{"compound": "cubic Ca2 Hg1 Pd1", "space_group": "Fm-3m", "method": "DFT (PBE)", "net magnetic moment [μB/formula unit]": 0.00}